r2SCAN+rVV10 and r2SCAN gives AgP₃Se₆ in C2, no. 5 a strongest infrared line of 223 cm-1, a strongest infrared line's intensity of 900 km/mol, a total infrared intensity of 4558 km/mol and a highest polar longitudinal frequency of 495 cm-1.

r2SCAN predicts that Ta₄GeC₂As in P-6m2, no. 187 has an interband ε2 (3 eV) of 16 and an interband ε2 (5 eV) of 11.

r2SCAN gives Cd₂SiF₈ in C2/m, no. 12 an electron effective mass of 0.53 electron masses.

r2SCAN+rVV10 with HSE06 band edges gives LiBr (100) on a FeAs₂ (101) substrate a valence offset (film less substrate) of -2.43 eV and a conduction offset (film less substrate) of 2.38 eV.

r2SCAN gives CaZrNi2As2 in P63/mmc an interband ε2 (0.5 eV) of 24, an interband ε2 (0.75 eV) of 22, an interband ε2 (1 eV) of 16, an interband ε2 (1.25 eV) of 15, an interband ε2 (1.5 eV) of 15 and an interband ε2 (2 eV) of 12.

r2SCAN with spin–orbit coupling gives free holes in AlMg₂BiO₆ in R3, no. 146 a Seebeck coefficient at 300 K (doping 1e+18 per cm³) of 767 μV/K, a Seebeck coefficient at 300 K (doping 1e+19 per cm³) of 569 μV/K, a Seebeck coefficient at 300 K (doping 1e+20 per cm³) of 371 μV/K and a Seebeck coefficient at 300 K (doping 1e+21 per cm³) of 182 μV/K.

r2SCAN+rVV10 predicts that NbRuSe4 in C2/m has a volume of 21.6 Å³ per atom.

r2SCAN predicts that VCu₃Se₂S₂ in Cmm2, no. 35 has a mean Bader charge (Cu) of 0.47 e, a mean Bader charge (V) of 1.42 e, a mean Bader charge (Se) of -0.63 e and a mean Bader charge (S) of -0.78 e.

r2SCAN gives ReK₃ClF₆ in P4/mbm, no. 127 a mean spins with what they induce (Re) of 3 μB.

r2SCAN gives HgMg₂S₃ in Fdd2, no. 43 a density of 4.04 g/cm³, an energy above competing phases of 34 meV/atom and a cohesive energy of 3.29 eV/atom.

r2SCAN predicts that TlNaK₂F₆ in Fm-3m, no. 225 has an electrons per atom (filled shells, K 3p) of 6.0, a band centre from the valence band top (filled shells, K 3p) of -10.22 eV, an electrons per atom (filled shells, Tl 6s) of 0.6, a band centre from the valence band top (filled shells, Tl 6s) of -4.34 eV, an electrons per atom (filled shells, Tl 6p) of 0.5 and a band centre from the valence band top (filled shells, Tl 6p) of -2.14 eV.

r2SCAN predicts that K2Zn3O4 in C2/c has a bulk over shear modulus of 2.02, a longitudinal sound speed of 4.83 km/s, a transverse sound speed of 2.64 km/s, a mean sound speed of 2.94 km/s, a Debye temperature of 359 K and a minimum lattice thermal conductivity of 0.95 W/(m K).

LDA gives Ga₆Te₄SeS in Cm, no. 8 (remark: doubtful: it includes the strain energy of another functional's geometry) a formation energy of -0.39 eV per atom.

r2SCAN predicts that Mg5Al in P-62m has an absorption of a small sphere in water (400 to 700 nm) of 4.6 μm²/μm³ and an absorption of a small sphere in water (700 to 1350 nm) of 1.2 μm²/μm³.

DD-RSH-CAM predicts that the point defect Si(Ga) in Ga₃CuAs₂Te₂ in P-4m2, no. 115 (site 1d at 0 0 0.5) has a transition level above valence band (+1/0) of 1.15 eV and a transition level below conduction band (+1/0) of 0.00 eV.

r2SCAN predicts that HfAsH in P-6m2, no. 187 has a states at Fermi level with spin-orbit coupling of 0.001 per eV per atom.